First-principles data

r2SCAN meta-GGA predicts that InRhPr in P-62m has a first-neighbor distance r(Rh–In) of 2.78 Å and a first-neighbor distance r(Pr–Rh) of 3.07 Å.
r2SCAN meta-GGA gives Ni5RhGe2 in Pbam a first-neighbor distance r(Ni–Ge) of 2.48 Å, a shortest Ni–Ni bond length of 2.49 Å and a first-neighbor distance r(Rh–Ge) of 2.54 Å.
r2SCAN meta-GGA predicts that VSi2 in Fddd has a shortest Si–Si bond length of 2.44 Å and a first-neighbor distance r(V–Si) of 2.48 Å.
r2SCAN meta-GGA gives Y3NS3 in Pnma a first-neighbor distance r(Y–N) of 2.17 Å and a first-neighbor distance r(Y–S) of 2.72 Å.
r2SCAN meta-GGA predicts that Rb4AgCu3F12 in I4/mmm has a first-neighbor distance r(Cu–F) of 1.86 Å, a first-neighbor distance r(Ag–F) of 2.18 Å and a first-neighbor distance r(Rb–F) of 2.94 Å.
r2SCAN meta-GGA predicts that Hf2BN in Cmcm has a shortest B–B bond length of 1.84 Å and a first-neighbor distance r(Hf–N) of 2.18 Å.
r2SCAN+rVV10 gives Y5Bi3 in P63/mcm a first-neighbor distance r(Y–Bi) of 3.10 Å and a shortest Y–Y bond length of 3.19 Å.
r2SCAN meta-GGA gives Ti2NiAg2S6 in P-31m a first-neighbor distance r(Ni–S) of 2.41 Å, a first-neighbor distance r(Ti–S) of 2.45 Å and a first-neighbor distance r(Ag–S) of 2.74 Å.